DFT-r2SCAN predicts that tetragonal intermetallic CeFe4Al8 in I4/mmm has an unscreened plasma frequency of 2.31 eV, a root mean square (RMS) electron velocity on the Fermi surface of 2.40 ×10⁵ m/s, a ρλ of 23.9 ×10⁻¹⁶ Ω m², a smallest intraband plasma frequency of 2.26 eV, a maximum plasma frequency of 2.40 eV and a resistivity–mean free path product along the best axis of 22.4 ×10⁻¹⁶ Ω m².

DFT-r2SCAN predicts that orthorhombic WAlGe in F222, #22 has an unscreened plasma frequency of 3.34 eV, a root mean square (RMS) electron velocity on the Fermi surface of 3.89 ×10⁵ m/s, a ρλ of 17.8 ×10⁻¹⁶ Ω m², a smallest intraband plasma frequency of 3.10 eV, a maximum plasma frequency of 3.54 eV and a resistivity–mean free path product along the best axis of 16.0 ×10⁻¹⁶ Ω m².

DFT-r2SCAN predicts that hexagonal MnPtAl in P6$_3$/mmc, #194 has an unscreened plasma frequency of 6.42 eV, a root mean square (RMS) electron velocity on the Fermi surface of 8.68 ×10⁵ m/s, a ρλ of 10.8 ×10⁻¹⁶ Ω m², a smallest intraband plasma frequency of 6.26 eV, a maximum plasma frequency of 6.75 eV and a resistivity–mean free path product along the best axis of 9.33 ×10⁻¹⁶ Ω m².

r2SCAN+rVV10 gives monoclinic NbS$_3$ in P2$_1$/m, #11 an unscreened plasma frequency of 4.81 eV, a root mean square (RMS) electron velocity on the Fermi surface of 7.46 ×10⁵ m/s, a ρλ of 18.7 ×10⁻¹⁶ Ω m², a smallest intraband plasma frequency of 1.59 eV, a maximum plasma frequency of 7.41 eV and a resistivity–mean free path product along the best axis of 10.2 ×10⁻¹⁶ Ω m².

DFT-r2SCAN predicts that orthorhombic ScCoSn in Cmcm, #63 has an unscreened plasma frequency of 2.87 eV, a root mean square (RMS) electron velocity on the Fermi surface of 3.09 ×10⁵ m/s, a ρλ of 21.2 ×10⁻¹⁶ Ω m², a smallest intraband plasma frequency of 1.52 eV, a maximum plasma frequency of 3.51 eV and a resistivity–mean free path product along the best axis of 14.3 ×10⁻¹⁶ Ω m².

DFT-r2SCAN predicts that Pr2Ni5B4 in C2/m has an unscreened plasma frequency of 3.00 eV, a root mean square (RMS) electron velocity on the Fermi surface of 3.07 ×10⁵ m/s, a ρλ of 18.3 ×10⁻¹⁶ Ω m², a smallest intraband plasma frequency of 2.18 eV, a maximum plasma frequency of 3.64 eV and a resistivity–mean free path product along the best axis of 13.7 ×10⁻¹⁶ Ω m².

DFT-r2SCAN predicts that monoclinic Y$_4$NiRh in C2/c, #15 has an unscreened plasma frequency of 2.42 eV, a root mean square (RMS) electron velocity on the Fermi surface of 2.47 ×10⁵ m/s, a ρλ of 22.7 ×10⁻¹⁶ Ω m², a smallest intraband plasma frequency of 1.67 eV, a maximum plasma frequency of 2.83 eV and a resistivity–mean free path product along the best axis of 17.6 ×10⁻¹⁶ Ω m².

r2SCAN+rVV10 predicts that trigonal MgSn$_4$As$_5$ in P3m1, #156 has an unscreened plasma frequency of 1.07 eV, a root mean square (RMS) electron velocity on the Fermi surface of 3.46 ×10⁵ m/s, a ρλ of 155 ×10⁻¹⁶ Ω m², a smallest intraband plasma frequency of 0.13 eV, a maximum plasma frequency of 1.30 eV and a resistivity–mean free path product along the best axis of 104 ×10⁻¹⁶ Ω m².